DFT results

According to DFT-r2SCAN, InV2 (space group I4/mmm) (uniaxially strained by -1.5% along [001]) has a ρab (phonon-limited, 300 K) of 11.84 μΩ-cm, a phonon-induced electrical resistivity in the c direction at 300 K of 73.88 μΩ-cm, an electron-phonon interaction constant lambda of 0.268 and an electronic MFP λe (T = 300 K) of 7.430 nm.

According to DFT-PBEsol, MoZr (space group P4/nmm) has a ρab (phonon-limited, 300 K) of 18.22 μΩ-cm, a phonon-induced electrical resistivity in the c direction at 300 K of 27.99 μΩ-cm, an electron-phonon interaction constant lambda of 0.586 and an electronic MFP λe (T = 300 K) of 4.632 nm.